DFT results

| Formula | Space group | System | Method | Remark | Result |
|---|---|---|---|---|---|
| DyCoIn$_5$ | P4/mmm | - | r²SCAN | - | percent change of axes for 1 percent of volume (a) 0.34; percent change of axes for 1 percent of volume (c) 0.31 |
| CuIn3Te5 | Fdd2 | - | r2SCAN+rVV10 | - | magnetic moment 0.00 μB per atom |
| Sc$_6$Ge$_2$SiTe$_3$ | C2/m | - | r²SCAN | - | absorption of a small sphere in water (400 to 700 nm) 14 μm²/μm³; absorption of a small sphere in water (700 to 1350 nm) 4.7 μm²/μm³ |
| Hf3Pt4Zn2 | C2/m | - | r²SCAN | - | theoretical band gap with spin-orbit coupling 0.00 eV |
| HfZr3O8 | P1 | O vacancy, site 1a at 0.34 0.36 0.4 | r2SCAN with HSE06 band edges | further charges may be stable | transition level above valence band (+2/+1) 3.49 eV; transition level below conduction band (+2/+1) 2.05 eV; transition level above valence band (+1/0) 4.01 eV; transition level below conduction band (+1/0) 1.52 eV; transition level above valence band (0/-1) 4.88 eV; transition level below conduction band (0/-1) 0.66 eV |
| Y6MgTe8 | Fm-3m | - | r2SCAN+rVV10 | - | volume 30.5 Å³ per atom |
| Fe$_2$PtPd | P4/mmm | biaxial ε$_∥$ = +0.8%, (001) plane | r²SCAN | - | lowest optical phonon at the zone centre (negative if imaginary) 107.7 cm⁻¹ |
| CuNb2O6 | Pbcn | - | PBEsol+U | - | electronic permittivity 6.06; ionic permittivity 18.8; refractive index 2.46; birefringence 0.031; reflectance below the gap 0.178; electronic polarisability 15.2 Å³ per formula unit |
| Sr$_2$Ag$_2$Sn | P4/mbm | - | r²SCAN | - | reflectance (450 nm) 48 %; reflectance (550 nm) 51 %; reflectance (633 nm) 59 %; reflectance (650 nm) 59 % |
| Cs2MgZnSTe2 | Cm | - | DSH+SOC | - | theoretical band gap 3.64 eV |
| C$_5$H$_9$CuNO$_5$ | P$\bar{1}$ | - | r2SCAN+rVV10 | - | electron effective mass 26.00 electron masses |
| Sr2HoMoO6 | P21/c | - | HSE | - | electronic permittivity 4.51; refractive index 2.12; birefringence 0.044; reflectance below the gap 0.129; electronic polarisability 17.8 Å³ per formula unit |
| C$_{10}$H$_{10}$AuClN$_2$S$_2$ | C2/c | - | r2SCAN+rVV10 shifted to the HSE06 gap | - | refractive index at long wavelengths 1.98; electronic permittivity 3.93; refractive index at 589 nm 2.10; birefringence at long wavelengths 0.442; birefringence at 589 nm 0.582; Abbe number 8.8 |
| SbTeBr | Pnma | - | diffusion Monte Carlo on cohesion (with LDA's fixed nodes, against r2SCAN+rVV10) | - | correction by diffusion Monte Carlo to the cohesive energy -0.13 eV per atom |
| LiSrAlF6 | P21/c | - | r²SCAN | - | bulk modulus 46 GPa |
| C$_9$H$_{10}$CuN$_6$O | P$\bar{1}$ | - | r2SCAN+rVV10 | - | mean Bader basin volume (Cu) 10.6 Å³; mean Bader basin volume (C) 9.4 Å³; mean Bader basin volume (O) 15.8 Å³; mean Bader basin volume (N) 13.5 Å³; mean Bader basin volume (H) 6.3 Å³ |
| MgNiGa$_4$O$_8$ | R3m | - | r2SCAN+U | - | bulk modulus 194 GPa |
| Mg2HfO4 | C2/m | electrons | HSE06 with spin–orbit coupling | - | highest power factor over relaxation time (300 K) 3.2 ×10¹⁰ W/(m K² s); highest power factor over relaxation time (600 K) 8.7 ×10¹⁰ W/(m K² s); highest power factor over relaxation time (900 K) 16 ×10¹⁰ W/(m K² s) |
| Fe3CoNi8 | Cmmm | - | HSE | - | formation energy -0.26 eV per atom |
| C$_8$H$_{10}$O$_4$ | P2$_1$ | - | r2SCAN+D3(BJ)-ATM | - | formation energy -0.44 eV per atom |
| Al$_4$CO$_4$ | Cmc2$_1$ | T/K = 600 | r²SCAN | - | frequency below which heat is carried (50%) 105 cm-1; frequency below which heat is carried (90%) 264 cm-1 |
| Ba2Pd6GaAs | R-3m | - | GGA-PBEsol | - | bulk modulus 92 GPa |
| Ag3NpF8 | I4/mmm | - | r2SCAN+U | - | formation energy -2.38 eV per atom |
| GeSiC | Ima2 | - | PET-OMAD-S (machine-learned potential) | - | formation energy 0.47 eV per atom |
| Nb2V2C3 | C2/m | - | r²SCAN | - | states at the Fermi level 0.50 per eV per atom |
| Ir$_2$Co | C2/m | - | GGA-PBEsol | - | volume 12.9 Å³ per atom |
| HgCl$_2$·H$_2$O | Cmc2$_1$ | - | HSE | - | theoretical band gap 3.12 eV |
| CdSnSb$_2$ | I$\bar{4}$2d | - | the RPA on a second structure type (on r2SCAN's orbitals) | - | relative energy of the α-NaFeO2-type form by the RPA 99 meV per atom; absolute RPA energy difference from the α-NaFeO2-type form 99 meV per atom |
| La5ScIn6 | Immm | - | r²SCAN | - | mean energy of a set of vacancies 0.92 eV |
| Ag2ZnP2S6 | C2/c | - | r2SCAN+rVV10 shifted to the HSE06 gap | - | refractive index at 589 nm (nearly perpendicular to the ab plane) 2.42; refractive index at 589 nm (at 3° from a) 2.78; refractive index at 589 nm (along b) 2.81 |
| Sn$_3$AsSe$_2$ | I4/mmm | - | r2SCAN+rVV10 | - | interband ε2 (3 eV) 18; interband ε2 (5 eV) 3.9 |
| Ga$_2$SeS$_2$ | Cc | T/K = 300 | r²SCAN | - | frequency below which heat is carried in 100 nm grains (50%) 53 cm-1; frequency below which heat is carried in 100 nm grains (90%) 100 cm-1 |